* bismuthinite (Bi2S3) (Pnma), S on Bi's site, site 4c at 0.01 0.25 0.17: DD-RSH-CAM (+/-) defect level above the top of the valence band 1.05 eV, (+/-) defect level below the bottom of the conduction band 0.88 eV
* Nb₂P₄O₁₅ (#4), Li at an interstitial site (Liᵢ): r2SCAN with HSE06 band edges (+/0) defect level above the top of the valence band 4.39 eV, donor ionization energy (+/0) 0.95 eV
* ZrSiO₄ (#141), O-site F (FO): HSE06 hybrid DFT (+/-) defect level above the top of the valence band 5.41 eV, (+/-) defect level below the bottom of the conduction band 1.03 eV
* Cu₃VTe₃S (#160), H at an interstitial site (Hᵢ): r2SCAN with HSE06 band edges (+/0) defect level above the top of the valence band 0.38 eV, donor ionization energy (+/0) 0.66 eV, acceptor ionization energy (0/-) 0.62 eV, (0/-) defect level below the bottom of the conduction band 0.42 eV
* CuInGeSe4 (I-4), Sb on Ge's site: r2SCAN+rVV10 with HSE06 band edges (+/0) defect level above the top of the valence band 0.81 eV, donor ionization energy (+/0) 0.93 eV, acceptor ionization energy (0/-) 0.90 eV, (0/-) defect level below the bottom of the conduction band 0.83 eV
* AgScS₂ (#164), Ag vacancy (VAg): r2SCAN with HSE06 band edges acceptor ionization energy (0/-) 0.01 eV, (0/-) defect level below the bottom of the conduction band 1.92 eV
* a-O₀.₆₆₆₇Ti₀.₃₃₃₃, Li at an interstitial site (Liᵢ), site-to-site average: r2SCAN meta-GGA (remark: the same calculation in HSE06 failed its lab check; a learned potential made the glass) (+/0) defect level above the top of the valence band 2.85 eV
* Ag₂CdSnSe₂S₂ (#42), Se-site F (FSe): r2SCAN+rVV10 with HSE06 band edges (remark: further charges may be stable) (+/-) defect level above the top of the valence band 0.80 eV, (+/-) defect level below the bottom of the conduction band 0.11 eV
* Ag2Ta4O11 (R-3c), N on O's site, site 36f at 0.03 0.28 0.53: r2SCAN with HSE06 band edges acceptor ionization energy (0/-) 1.48 eV, (0/-) defect level below the bottom of the conduction band 2.65 eV
* ordered Ga₀.₇₅Al₀.₂₅N (#8), N-on-Ga antisite (NGa), site 2a: 0 0 0: HSE06 hybrid DFT (2+/+) defect level above the top of the valence band 0.73 eV, (2+/+) defect level below the bottom of the conduction band 3.00 eV, (+/0) defect level above the top of the valence band 1.85 eV, donor ionization energy (+/0) 1.88 eV, acceptor ionization energy (0/-) 2.63 eV, (0/-) defect level below the bottom of the conduction band 1.10 eV
* zinc-blende BeTe, Be-site Cu (CuBe): r2SCAN with HSE06 band edges acceptor ionization energy (0/-) 0.48 eV, (0/-) defect level below the bottom of the conduction band 2.22 eV
* Ba₂Zr₇O₁₆ (#148), Ba self-interstitial (Baᵢ): r2SCAN with HSE06 band edges (remark: further charges may be stable) (2+/+) defect level above the top of the valence band 4.12 eV, (2+/+) defect level below the bottom of the conduction band 1.30 eV
* amorphous Al3O3N, interstitial Al, mean over sites: HSE06 hybrid DFT (remark: this method failed its lab check in oxides; a learned potential made the glass) (3+/2+) defect level above the top of the valence band 3.13 eV, (3+/2+) defect level below the bottom of the conduction band 1.44 eV, (2+/+) defect level above the top of the valence band 2.85 eV, (2+/+) defect level below the bottom of the conduction band 1.72 eV, (3+/+) defect level above the top of the valence band 2.99 eV, (3+/+) defect level below the bottom of the conduction band 1.58 eV
* ZrO2 (Pca21), interstitial H: HSE06 hybrid DFT (+/-) defect level above the top of the valence band 3.97 eV, (+/-) defect level below the bottom of the conduction band 1.53 eV
* 4H-SiC (P63mc), F on C's site next to vanadium (V, which isn't a vacancy) on Si's site: HSE06 hybrid DFT (remark: at or just beyond a band edge in HSE06) (-/2-) defect level above the top of the valence band 3.14 eV, (-/2-) defect level below the bottom of the conduction band 0.00 eV
* sulvanite Cu₃VS₄, vanadium-site Mo (Mo_V): HSE06 hybrid DFT (remark: further charges may be stable) (+/0) defect level above the top of the valence band 1.07 eV, donor ionization energy (+/0) 0.97 eV
* MgAs2 (I4122), C on As's site: HSE06 hybrid DFT (+/0) defect level above the top of the valence band 0.39 eV, donor ionization energy (+/0) 1.10 eV, acceptor ionization energy (0/-) 0.53 eV, (0/-) defect level below the bottom of the conduction band 0.96 eV
* HfSiO₄ (#141), Hf-site Ti paired with Si-site Al (TiHf–AlSi): r2SCAN meta-GGA acceptor ionization energy (0/-) 0.13 eV, (-/2-) defect level above the top of the valence band 3.94 eV, (2-/3-) defect level above the top of the valence band 5.95 eV
* CaMgP₂O₇ (#2), H at an interstitial site (Hᵢ): DD-RSH-CAM (+/-) defect level above the top of the valence band 6.25 eV, (+/-) defect level below the bottom of the conduction band 3.48 eV
* tetragonal rutile SnO₂, Sn vacancy paired with Sn-site Ta (VSn–TaSn): r2SCAN meta-GGA (remark: Ta_Sn–v_Sn(+1) can rearrange into a lower defect; the host may rearrange around Ta_Sn–v_Sn(+1); the host may rearrange around Ta_Sn–v_Sn(0); Ta_Sn–v_Sn can rearrange into a lower defect) (+/0) defect level above the top of the valence band 0.40 eV
* ordered Hf₀.₅Zr₀.₅O₂ (#65), Zr-site La (LaZr): HSE06 hybrid DFT (remark: further charges may be stable) (+/-) defect level above the top of the valence band 0.36 eV, (+/-) defect level below the bottom of the conduction band 4.94 eV
* Ba3ZnPtO6 (R-3c), Pt vacancy: HSE06 hybrid DFT (2-/3-) defect level above the top of the valence band 1.07 eV, (2-/3-) defect level below the bottom of the conduction band 3.24 eV, (3-/4-) defect level above the top of the valence band 1.38 eV, (3-/4-) defect level below the bottom of the conduction band 2.93 eV
* argutite (GeO₂), Ge-site As (AsGe): HSE06 hybrid DFT (+/-) defect level above the top of the valence band 3.61 eV, (+/-) defect level below the bottom of the conduction band 0.13 eV
* Al₂Sn(BO₃)₂F₂ (#141), Sn-site Sb (SbSn): r2SCAN with HSE06 band edges (remark: further charges may be stable) (+/0) defect level above the top of the valence band 3.43 eV, donor ionization energy (+/0) 1.90 eV, acceptor ionization energy (0/-) 3.78 eV, (0/-) defect level below the bottom of the conduction band 1.55 eV, (-/2-) defect level above the top of the valence band 4.39 eV, (-/2-) defect level below the bottom of the conduction band 0.94 eV